DFT results

formula & space group & system & theory & remark & result \\
\hline
a-Si$_{24.9}$Al$_{6.1}$Ca$_{5}$O$_{64}$ & - & - & r²SCAN+rVV10 & a learned potential made the glass & harmonic lattice specific heat C_V at 500 K 0.956 kJ/(kg K); harmonic lattice specific heat C_V at 600 K 1.01 kJ/(kg K) \\
tetragonal AlScAg2Te4 & I-4 & at T = 300 K & r²SCAN+rVV10 & - & grain-interior phonon thermal conductivity parallel to a at 100 nm grain size 0.51 W/m·K; b-axis lattice thermal conductivity of a single 100 nm grain 0.51 W/m·K; lattice thermal conductivity κ_L of an individual 100 nm crystallite along the c axis 0.47 W/m·K \\
orthorhombic GaHf3C & Cmcm & neutral V_C defect, 30-atom supercell & HSE & - & density of states within about 0.4 eV of the Fermi energy 0.426 states/eV per atom \\
rhombohedral ZnCd4F10 & R-3m & - & r²SCAN & - & volume 13 A^3/atom \\
Hf6NiSi2 & P-62m & - & r²SCAN & - & optical absorption per unit volume of a small spherical particle in water between 400 and 700 nm 14 μm²/μm³; optical absorption per unit volume of a small spherical particle in water between 700 and 1350 nm 5.0 μm²/μm³ \\
rhombohedral Fe8Mn3CuO16 & R3m & - & r²SCAN+U & - & Cu 3d partial density of states at the Fermi level per eV per Cu atom 2.12; Mn 3d partial density of states at the Fermi level per eV per Mn atom 0.010; Fe 3d partial density of states at the Fermi level per eV per Fe atom 0.016; O 2p partial density of states at the Fermi level per eV per O atom 0.087 \\
orthorhombic AlScN2 & Pmc21 & - & r²SCAN & signs depend on the cell's orientation & clamped-ion electro-optic coefficient r23 -0.78 pm/V; clamped-ion electro-optic coefficient r13 -0.91 pm/V; clamped-ion electro-optic coefficient r51 -0.88 pm/V; clamped-ion electro-optic coefficient r42 -0.73 pm/V; clamped-ion electro-optic coefficient r33 0.53 pm/V \\
SrCaRu2Si2 & P4mm & - & HSE & - & computed energy band gap 0.0 eV \\
Ag2HgSnSe2S2 & C2 & - & r²SCAN+rVV10 & - & electron DOS effective mass 0.073 m_0; effective density of states at the conduction band edge at 300 K 5e+17 cm⁻³; energy offset of the second conduction band from the first 2.32 eV; hole effective mass 0.89 m_0; m*_DOS,h 1.7 m_0; N_V (300 K) 5.7e+19 cm⁻³ \\
rhombohedral VLiCl6 & R-3 & (10-17) surface plane & r²SCAN+rVV10 & - & specific surface energy 0.2 J m⁻² \\
tetragonal Pt8Sc & I4/mmm & - & r²SCAN & - & E_form -0.5 eV atom⁻¹ \\
tetragonal In5AlCa & P4/mmm & - & GGA-PBEsol & - & lowest q = 0 optical phonon frequency ν_opt (minus sign if imaginary) 48.84 cm^-1; ab-plane electron-phonon resistivity at 300 K 15.14 uOhm cm; phonon-limited resistivity along the c axis at 300 K 14.94 uOhm cm; e-ph coupling constant 0.592; 300 K electron mean free path 8.589 nm \\
monoclinic ZrHf2Ca3N6 & C2/m & - & r²SCAN & - & second-order elastic constant C44 121 GPa; second-order elastic constant C55 120 GPa; second-order elastic constant C66 151 GPa; second-order elastic constant C15 -3.0 GPa; second-order elastic constant C25 3.1 GPa; second-order elastic constant C35 0.0 GPa \\
hexagonal Ni5Sc & P6/mmm & - & r²SCAN & - & DOS at the Fermi level 0.71 per eV per atom \\
Im-3m Ta(111) on Fm-3m HfO2(111) & - & - & r²SCAN+rVV10 & this method failed a lab check: work of separation & interface separation energy 2.06 J m⁻² \\
GeSb2Se4 & - & two-dimensional crystal, bilayer, 0° twist, Se atop Ge & r²SCAN+rVV10 & - & interlayer binding energy E_b of the two sheets 0.289 J m⁻² \\
tetragonal Cr2CaAs2 & I4/mmm & - & r²SCAN & - & real part of the dielectric constant at a wavelength of 633 nm 4.6; ε_2 at 633 nm 9.7 \\
K2CaCuCl5 & Cmc21 & - & r²SCAN+rVV10 & - & computed minimum direct energy gap 2.74 eV \\
monoclinic CuBS2 & P21 & - & LDA & - & directional harmonic mean hole mass ⟨1/m_h*⟩⁻¹ 1.539 m_0 \\
tetragonal CdNaFrS2 & I-4m2 & - & HSE & - & computed minimum direct energy gap 2.57 eV; computed band gap in the presence of spin-orbit coupling 2.53 eV; computed direct gap E_g,dir with spin-orbit coupling included 2.53 eV \\
hexagonal Zn3Mg2Sr & P6/mmm & spin-orbit: if heavy & r²SCAN with the coupling to phonons & - & r2SCAN electronic specific heat coefficient γ, including any spin-orbit correction 9.70 mJ/(mol K²) \\
monoclinic GaIn3N4 & Cm & - & r²SCAN & - & mean phonon frequency ⟨ω⟩ for In atoms 163 cm^-1; mean phonon frequency ⟨ω⟩ for Ga atoms 212 cm^-1; mean phonon frequency ⟨ω⟩ for N atoms 526 cm^-1 \\
SrPd5 (10-10) [P6/mmm]/KLuS2 (10-14) [R-3m] & - & - & r²SCAN+rVV10 & this method failed a lab check: work of separation & interface separation energy 1.27 J m⁻² \\
monoclinic MgCuYSe3 & P21/m & at T = 300 K & r²SCAN & - & frequency at 50% cumulative lattice thermal conductivity for 100 nm grains 52 cm^-1; frequency at 90% cumulative lattice thermal conductivity for 100 nm grains 152 cm^-1 \\
monoclinic ScGeF7 & P21/m & CB electrons & HSE06+SOC & - & max. power factor/τ (T = 300 K) 7.6 ×10¹⁰ W/(m K² s); max. power factor/τ (T = 600 K) 14 ×10¹⁰ W/(m K² s); max. power factor/τ (T = 900 K) 19 ×10¹⁰ W/(m K² s) \\
hexagonal CoSr3N3 & P63/m & at T = 300 K & r²SCAN & - & phononic part of the thermal conductivity for heat flow along the crystallographic a axis 4.6 W/m·K; lattice thermal conductivity κ_l in the b direction 4.6 W/m·K; lattice thermal conductivity along the c axis 7.7 W/m·K \\
trigonal Cs3NaC2O6 & P-3m1 & - & r²SCAN & - & hole eff. mass (ab plane) 6.9 m_0 \\
cubic Hf3GeO8 & P-43m & Ge_i defect, defect formation energy minimized over growth conditions & r²SCAN with HSE06 band edges & - & formation energy E_f of the defect with charge -2 for a Fermi level at the top of the valence band 16.02 eV \\
rhombohedral U3PaRb2O12 & R-3m & - & HSE & - & computed energy band gap 1.8 eV \\
BaRhIrO6 & P312 & (10-10) surface, ending in half a plane of BaO2 over Rh & r²SCAN & - & electron work function 4.6 eV \\
rhombohedral KFeC6O3N3 & R-3 & - & r²SCAN+rVV10 & - & electron effective mass m* 28.00 m_0 \\
hexagonal ThBaN2 & P63/mmc & - & r²SCAN & - & shear modulus 50 GPa; Young's modulus (Y) 132 GPa \\